First-principles data

Sr2Ag2AsPb (No. 187) was studied in PET-MAD-S 1.6 (machine-learned potential), where its volume of the unit cell (Z = 1) equals 165.7 Å³.

Within PBEsol, In3Al2Sb5 (C2/m) is found to have a volume of the unit cell of 514.5 Å³ and a number of atoms in the cell of 20.

Within r2SCAN, AgTi2(AsO4)3 (No. 167) is found to have a volume of the unit cell (hexagonal axes) of 1541 Å³ and a number of atoms in the cell of 108.

Sr2BiGaO6 (I4/m) was studied in r2SCAN, where its volume of the unit cell equals 260.0 Å³ and its number of formula units Z equals 2.

Cs2KBaPb2Po(CO3)2F3 (No. 156) was studied in r2SCAN, where its volume of the unit cell equals 393.3 Å³ and its number of atoms in the cell equals 18.

Hf2ZrCo3Zn3In3 (No. 44) was studied in PBEsol, where its volume of the unit cell (Z = 2) equals 376.7 Å³ and its volume per atom equals 15.70 Å³.

Within r²SCAN+rVV10, CoSeCl (No. 12) is found to have a volume of the unit cell of 226.2 Å³ and a number of atoms in the cell of 12.

Within SevenNet-l3i5 (machine-learned potential), tetragonal chromium monoboride (No. 141) is found to have a volume of the unit cell of 133.9 Å³ and a number of formula units Z of 8.

NbMo4 (No. 139) was studied in PBE, where its volume of the unit cell (10 atoms) equals 165.8 Å³ and its volume per atom equals 16.58 Å³.

Within r²SCAN+D4, rhodium oxyhydroxide (RhO(OH)) (No. 29) is found to have a volume of the unit cell of 131.4 Å³ and a number of atoms in the cell of 16.

Nb5Cr (No. 123) was studied in PET-OMat-S (machine-learned potential), where its volume of the unit cell equals 103.2 Å³ and its number of formula units Z equals 1.

Na2LuBiS4 (No. 166) was studied in r²SCAN+rVV10, where its volume of the unit cell (hexagonal axes) equals 535.7 Å³ and its number of formula units Z equals 3.

Na2NiCoF6 (No. 14) was studied in r²SCAN+U, where its volume of the unit cell equals 230.0 Å³ and its number of atoms in the cell equals 20.

Within r²SCAN+U, InVBr2F (No. 123) is found to have a volume of the unit cell of 118.9 Å³, a number of atoms in the cell of 5 and a volume per atom of 23.79 Å³.

CuZnHgBO4 (I-4) was studied in r2SCAN, where its volume of the unit cell (16 atoms) equals 172.3 Å³.

Ba2CoGa (No. 160) was studied in LDA, where its volume of the unit cell (hexagonal axes) equals 380.4 Å³ and its number of atoms in the cell equals 12.

Within PBE+D3(BJ), BiSbS3 (No. 8) is found to have a volume of the unit cell (Z = 4) of 484.0 Å³.

Within r2SCAN, CoAlSi (No. 11) is found to have a volume of the unit cell of 80.36 Å³ and a number of atoms in the cell of 6.

CaC2 (I4/mmm) was studied in PET-OMat-S (machine-learned potential), where its volume of the unit cell equals 96.54 Å³ and its number of atoms in the cell equals 6.

Ca5AsP7 (Cm) was studied in PET-OMat-S (machine-learned potential), where its volume of the unit cell (Z = 2) equals 598.6 Å³ and its volume per atom equals 23.02 Å³.

Ni23P6 (No. 225) was studied in PBEsol, where its volume of the unit cell equals 1271 Å³ and its number of formula units Z equals 4.

Within PBEsol, In3NAs2 (No. 156) is found to have a volume of the unit cell (6 atoms) of 141.4 Å³.

HfTaC2 (No. 123) was studied in PBEsol, where its volume of the unit cell (Z = 1) equals 46.04 Å³ and its volume per atom equals 11.51 Å³.

Mg2STe (P3m1) was studied in MACE-MPA-0 (machine-learned potential), where its volume of the unit cell equals 114.7 Å³ and its number of formula units Z equals 1.